{"formula": "BiSbO4", "sg": "Cmcm", "xc": "DFT (r2SCAN)", "Bi 6s electron count per atom (filled states)": 1.8, "normalized first moment of the occupied Bi 6s projected density of states about the VBM [eV]": -8.27, "Bi 6p electron count per atom (filled states)": 1.3, "normalized first moment of the occupied Bi 6p projected density of states about the VBM [eV]": -3.64, "Sb 5s electron count per atom (filled states)": 0.6, "normalized first moment of the occupied Sb 5s projected density of states about the VBM [eV]": -8.54}
{"formula": "RbWCl6", "sg": "C2/c", "xc": "r²SCAN+U+rVV10", "Rb 4p electron count per atom (filled states)": 6.0, "normalized first moment of the occupied Rb 4p projected density of states about the VBM [eV]": -9.37, "W 5d electron count per atom (filled states)": 4.1, "Cl 3p electron count per atom (filled states)": 5.4, "normalized first moment of the occupied Cl 3p projected density of states about the VBM [eV]": -2.50}
{"formula": "Hf3Pd12Bi", "sg": "P4/mmm", "xc": "DFT (r2SCAN)", "Hf 5d electron count per atom (filled states)": 2.7, "occupied Hf 5d band centre relative to EF [eV]": -3.70, "Pd 4d electron count per atom (filled states)": 9.3, "occupied Pd 4d band centre relative to EF [eV]": -3.53, "Bi 6s electron count per atom (filled states)": 1.7, "occupied Bi 6s band centre relative to EF [eV]": -11.52}
{"formula": "CaZr4O9", "sg": "C2/m", "xc": "DFT (r2SCAN)", "Zr 4d electron count per atom (filled states)": 1.7, "normalized first moment of the occupied Zr 4d projected density of states about the VBM [eV]": -3.11, "O 2p electron count per atom (filled states)": 5.0, "normalized first moment of the occupied O 2p projected density of states about the VBM [eV]": -2.09}
{"formula": "Ba2Zn3Al2", "sg": "C2/m", "xc": "DFT (r2SCAN)", "Ba 5p electron count per atom (filled states)": 6.0, "occupied Ba 5p band centre relative to EF [eV]": -13.78, "Zn 3d electron count per atom (filled states)": 10, "occupied Zn 3d band centre relative to EF [eV]": -7.32, "Al 3p electron count per atom (filled states)": 3.0, "occupied Al 3p band centre relative to EF [eV]": -2.09}
{"formula": "C11H17NO9Zn", "sg": "P1", "xc": "r²SCAN+rVV10", "N 2p electron count per atom (filled states)": 3.8, "normalized first moment of the occupied N 2p projected density of states about the VBM [eV]": -5.12, "H 1s electron count per atom (filled states)": 0.5, "normalized first moment of the occupied H 1s projected density of states about the VBM [eV]": -5.86, "Zn 3d electron count per atom (filled states)": 10, "normalized first moment of the occupied Zn 3d projected density of states about the VBM [eV]": -3.76}
{"formula": "La4Ga2O", "sg": "I4/mmm", "xc": "DFT (r2SCAN)", "Ga 4p electron count per atom (filled states)": 2.3, "occupied Ga 4p band centre relative to EF [eV]": -1.09, "O 2p electron count per atom (filled states)": 4.7, "occupied O 2p band centre relative to EF [eV]": -5.32}
{"formula": "C6H6N2O4S", "sg": "P2_1", "xc": "r²SCAN+rVV10", "N 2p electron count per atom (filled states)": 3.2, "normalized first moment of the occupied N 2p projected density of states about the VBM [eV]": -5.32, "S 3p electron count per atom (filled states)": 1.6, "normalized first moment of the occupied S 3p projected density of states about the VBM [eV]": -6.79}
{"formula": "Li2Ta4O11", "sg": "R-3c", "xc": "DFT (r2SCAN)", "Ta 5d electron count per atom (filled states)": 2.3, "normalized first moment of the occupied Ta 5d projected density of states about the VBM [eV]": -3.68, "O 2p electron count per atom (filled states)": 4.9, "normalized first moment of the occupied O 2p projected density of states about the VBM [eV]": -2.27}
{"formula": "SrMnSi4O10", "sg": "P4/ncc", "xc": "r²SCAN+U", "Mn 3d electron count per atom (filled states)": 5.1, "normalized first moment of the occupied Mn 3d projected density of states about the VBM [eV]": -3.14, "Si 3p electron count per atom (filled states)": 0.9, "normalized first moment of the occupied Si 3p projected density of states about the VBM [eV]": -6.91, "O 2p electron count per atom (filled states)": 5.2, "normalized first moment of the occupied O 2p projected density of states about the VBM [eV]": -4.91}
{"formula": "SiAs2", "sg": "C2/m", "xc": "r²SCAN+rVV10", "Si 3p electron count per atom (filled states)": 2.4, "As 4s electron count per atom (filled states)": 1.7, "normalized first moment of the occupied As 4s projected density of states about the VBM [eV]": -10.41, "As 4p electron count per atom (filled states)": 3.4, "normalized first moment of the occupied As 4p projected density of states about the VBM [eV]": -3.26}
{"formula": "CeY2Pb7", "sg": "Cmmm", "xc": "DFT (r2SCAN)", "Pb 6s electron count per atom (filled states)": 1.6, "occupied Pb 6s band centre relative to EF [eV]": -8.53, "Pb 6p electron count per atom (filled states)": 2.5, "occupied Pb 6p band centre relative to EF [eV]": -2.39}
{"formula": "CaScZr2N4", "sg": "Imma", "xc": "DFT (r2SCAN)", "Sc 3d electron count per atom (filled states)": 1.5, "occupied Sc 3d band centre relative to EF [eV]": -3.61, "Zr 4d electron count per atom (filled states)": 2.2, "occupied Zr 4d band centre relative to EF [eV]": -4.33, "N 2p electron count per atom (filled states)": 4.3, "occupied N 2p band centre relative to EF [eV]": -4.07}
{"formula": "Ca2BiPtO6", "sg": "P2_1/c", "xc": "DFT (r2SCAN)", "O 2p electron count per atom (filled states)": 5.1, "occupied O 2p band centre relative to EF [eV]": -3.37}
{"formula": "Ruddlesden-Popper Nd4Co3O10", "sg": "P2_1/c", "xc": "r²SCAN+U", "Nd 5d electron count per atom (filled states)": 1.2, "occupied Nd 5d band centre relative to EF [eV]": -3.94, "Co 3d electron count per atom (filled states)": 7.1, "occupied Co 3d band centre relative to EF [eV]": -3.71, "O 2p electron count per atom (filled states)": 5.0, "occupied O 2p band centre relative to EF [eV]": -3.52}
{"formula": "AgBiMgCl6", "sg": "P-31c", "xc": "r²SCAN+rVV10", "Ag 4d electron count per atom (filled states)": 9.9, "normalized first moment of the occupied Ag 4d projected density of states about the VBM [eV]": -1.40, "Bi 6s electron count per atom (filled states)": 2.0, "normalized first moment of the occupied Bi 6s projected density of states about the VBM [eV]": -9.32, "Bi 6p electron count per atom (filled states)": 1.8, "Cl 3p electron count per atom (filled states)": 5.6}
{"formula": "Hf3RhAu2Al3", "sg": "P-62m", "xc": "DFT (r2SCAN)", "Hf 5d electron count per atom (filled states)": 3.0, "occupied Hf 5d band centre relative to EF [eV]": -2.39, "Rh 4d electron count per atom (filled states)": 8.4, "occupied Rh 4d band centre relative to EF [eV]": -3.16, "Au 5d electron count per atom (filled states)": 9.4, "occupied Au 5d band centre relative to EF [eV]": -5.84}
{"formula": "ZnInCrSe4", "sg": "Imma", "xc": "DFT (r2SCAN)", "Zn 3d electron count per atom (filled states)": 10, "normalized first moment of the occupied Zn 3d projected density of states about the VBM [eV]": -6.75, "In 5s electron count per atom (filled states)": 1.0, "normalized first moment of the occupied In 5s projected density of states about the VBM [eV]": -6.03, "In 5p electron count per atom (filled states)": 1.6, "Cr 3d electron count per atom (filled states)": 4.7}
{"formula": "CaSc3Pd4", "sg": "R-3m", "xc": "DFT (r2SCAN)", "Sc 3d electron count per atom (filled states)": 1.7, "occupied Sc 3d band centre relative to EF [eV]": -2.33, "Pd 4d electron count per atom (filled states)": 9.4, "occupied Pd 4d band centre relative to EF [eV]": -3.49}
{"formula": "Ta6NbMo5", "sg": "Cmmm", "xc": "DFT (r2SCAN)", "Ta 5d electron count per atom (filled states)": 3.9, "occupied Ta 5d band centre relative to EF [eV]": -1.96, "Nb 4d electron count per atom (filled states)": 4.3, "occupied Nb 4d band centre relative to EF [eV]": -1.80, "Mo 4d electron count per atom (filled states)": 5.3, "occupied Mo 4d band centre relative to EF [eV]": -1.94}
{"formula": "K2Hg2PtCl8", "sg": "C2/m", "xc": "r²SCAN+rVV10", "K 3p electron count per atom (filled states)": 6.0, "normalized first moment of the occupied K 3p projected density of states about the VBM [eV]": -12.53, "Hg 5d electron count per atom (filled states)": 9.9, "normalized first moment of the occupied Hg 5d projected density of states about the VBM [eV]": -6.46, "Pt 5d electron count per atom (filled states)": 8.6, "normalized first moment of the occupied Pt 5d projected density of states about the VBM [eV]": -1.41}
{"formula": "Nb2Fe3Ni", "sg": "P63/mmc", "xc": "DFT (r2SCAN)", "Nb 4d electron count per atom (filled states)": 4.4, "occupied Nb 4d band centre relative to EF [eV]": -2.41, "Fe 3d electron count per atom (filled states)": 6.7, "occupied Fe 3d band centre relative to EF [eV]": -2.72, "Ni 3d electron count per atom (filled states)": 8.8, "occupied Ni 3d band centre relative to EF [eV]": -2.29}
{"formula": "Mn3In2Cl8", "sg": "C2/m", "xc": "r²SCAN+U+rVV10", "Mn 3d electron count per atom (filled states)": 5.2, "normalized first moment of the occupied Mn 3d projected density of states about the VBM [eV]": -3.31, "In 5s electron count per atom (filled states)": 1.9, "normalized first moment of the occupied In 5s projected density of states about the VBM [eV]": -1.92, "In 5p electron count per atom (filled states)": 0.7, "Cl 3p electron count per atom (filled states)": 5.6}
{"formula": "Y7AgS5", "sg": "Cmcm", "xc": "DFT (r2SCAN)", "Ag 4d electron count per atom (filled states)": 9.7, "occupied Ag 4d band centre relative to EF [eV]": -5.15, "Y 4d electron count per atom (filled states)": 2.1, "S 3p electron count per atom (filled states)": 4.6, "occupied S 3p band centre relative to EF [eV]": -5.44}